* Zn0.756Pb0.244S (F-43m), random alloy: r²SCAN (remark: The cell didn't keep the structure that is given, since its atoms moved up to 1.6 Å from their sites and it was strained by 4%, so its values are those of a distorted form) mean Zn–S bond distance in the given structure 2.37 angstrom, mean Pb–S bond distance in the given structure 2.83 angstrom